Simulation summary

When K₄Ti₄OBr₁₂ (#12) is calculated with r²SCAN+U+rVV10, the energy above hull is 0.0 meV/atom and the density is 3.63 g/cm³.
When LiGaAs₂O₇ (#5) is calculated with DFT-r2SCAN, the electrons per atom (filled shells, As 4p) is 1.2, the band centre from the valence band top (filled shells, As 4p) is -4.73 eV, the electrons per atom (filled shells, O 2p) is 5.0 and the band centre from the valence band top (filled shells, O 2p) is -2.28 eV.
We ran r²SCAN with HSE06 band edges on Si on N's site in Zr2ON2 (P1) (site 1a at 0.49 0.8 0.52) (remark: further charges may be stable) and found that its transition level above valence band (+3/+1) is 1.86 eV, its transition level below conduction band (+3/+1) is 0.79 eV, its transition level above valence band (+1/0) is 2.54 eV and its transition level below conduction band (+1/0) is 0.11 eV.
We ran DFT (LDA) on CH₃F₂NOS (#2) (biaxial ε∥ = +2%, (100) plane) and found that its computed smallest direct gap is 5.124 eV.
When C₁₄H₁₆CuN₆S₂ (#36) is calculated with r²SCAN+rVV10 shifted to the HSE06 gap, the refractive index at 589 nm (along a) is 1.88, the refractive index at 589 nm (along b) is 1.82 and the refractive index at 589 nm (along c) is 1.75.
We ran DFT-r2SCAN on Na₃CaPt₆B₂ (#191) and found that its formation energy is -0.54 eV per atom.
We ran DFT-r2SCAN on Ca₄CuAu (#15) and found that its resistivity times mean free path along worst axis is 26.4 ×10⁻¹⁶ Ω m².
When Li₃VO₄ (#121) is calculated with DD-r²SCANH, the excess of the least direct gap over the band gap by DD-r2SCANH is 0.07 eV.
When amorphous Ge₂₆As₅Sb₁₃Se₅₆ (at.%) is calculated with r²SCAN+rVV10 (remark: a learned potential made the glass), the harmonic heat capacity (500 K) is 0.296 J/(g K) and the harmonic heat capacity (600 K) is 0.298 J/(g K).
We ran r²SCAN+U on KV(SO₄)₂ (#148) (T/K = 600) and found that its lattice thermal conductivity is 1.4 W/(m K), its isotopically pure lattice thermal conductivity is 1.4 W/(m K), its lattice thermal conductivity in 100 nm grains is 1.3 W/(m K), its lattice thermal diffusivity is 0.52 mm²/s, its isochoric heat capacity is 2.70 MJ/(m³ K) and its heat capacity weighted anharmonic linewidth percent of frequency is 6.6.
We ran r²SCAN+rVV10 with HSE06 band edges on tetragonal AgInSe₂(110) with a tetragonal CdGeAs₂(110) overlayer (remark: not checked against measurements) and found that its valence offset (film less substrate) is 0.52 eV and its conduction offset (film less substrate) is 0.09 eV.
When Sr₂NiGe (#160) is calculated with DFT-PBEsol, the bulk modulus is 26 GPa.
We ran r²SCAN+rVV10 on Pnnm CrB4(001) on R-3m Sb2Te3(0001) and found that its shortest distance across is 2.36 Å and its interface dipole is 0.22 eV.
We ran DFT-r2SCAN on RhPd₁₂Ag₃ (#123) and found that its states at the Fermi level is 0.98 per eV per atom.
We ran DFT-r2SCAN on IrAl₄Ge (#141) and found that its plasma frequency is 4.94 eV, its rms Fermi velocity is 7.88 ×10⁵ m/s, its resistivity times mean free path is 17.1 ×10⁻¹⁶ Ω m², its lowest plasma frequency is 4.92 eV, its highest plasma frequency is 4.99 eV and its resistivity times mean free path along best axis is 16.8 ×10⁻¹⁶ Ω m².
We ran DFT-r2SCAN on RhSi2O(PO4)3 (P321) (at 600 K) and found that its frequency below which heat is carried in 100 nm grains (90%) is 341 cm-1.
We ran r²SCAN + spin-orbit coupling on SrRuO₃ (#186) and found that its orbital moments (spins along c, O) is 0.005 μB and its orbital moments (spins along a, O) is 0.003 μB.
When Ac₄InTe₃ (#221) is calculated with r²SCAN+rVV10, the density is 7.69 g/cm³, the energy above competing phases is -5 meV/atom, the cohesive energy is 4.68 eV/atom and the states at Fermi level is 0.27 per eV per atom.
When holes in K₂NaTlF₆ (#225) is calculated with HSE06 + spin-orbit coupling (remark: The holes are so heavy that they may hop rather than move in bands, which the calculation assumes), the highest power factor over relaxation time (300 K) is 15 ×10¹⁰ W/(m K² s), the highest power factor over relaxation time (600 K) is 19 ×10¹⁰ W/(m K² s) and the highest power factor over relaxation time (900 K) is 21 ×10¹⁰ W/(m K² s).
We ran DFT-r2SCAN on Sr₃CoN₃ (#176) (T/K = 300) and found that its lattice thermal conductivity within one 100 nm grain (a) is 2.6 W/(m K), its lattice thermal conductivity within one 100 nm grain (b) is 2.6 W/(m K) and its lattice thermal conductivity within one 100 nm grain (c) is 4.7 W/(m K).
We ran DFT-r2SCAN on Ti2Ge3Si (C2221) and found that its mean Bader basin volume (Ti) is 10.4 Å³, its mean Bader basin volume (Ge) is 17.9 Å³ and its mean Bader basin volume (Si) is 17.5 Å³.
We ran DFT-r2SCAN on HfSnGe₂O₇ (#5) (remark: has imaginary modes; without LO-TO splitting) and found that its highest zone-center phonon frequency is 886 cm⁻¹.
When a silicon-on-vanadium substitution in V₂O₅ (#62) (on the 4c site with fractional coordinates (0.07, 0.25, 0.11)) is calculated with r²SCAN+rVV10 with HSE06 band edges (remark: further charges may be stable), the unpaired electrons (charge +2) is 1, the unpaired electrons (charge 0) is 1 and the unpaired electrons (charge -1) is 0.00.
We ran r²SCAN+rVV10 on amorphous (SiO₂)₀.₄₂(TiO₂)₀.₃₂(GeO₂)₀.₂₆ (remark: a learned potential made the glass) and found that its harmonic heat capacity (100 K) is 0.246 J/(g K), its harmonic heat capacity (150 K) is 0.375 J/(g K), its harmonic heat capacity (200 K) is 0.480 J/(g K), its harmonic heat capacity (250 K) is 0.564 J/(g K), its harmonic heat capacity (300 K) is 0.632 J/(g K) and its harmonic heat capacity (400 K) is 0.731 J/(g K).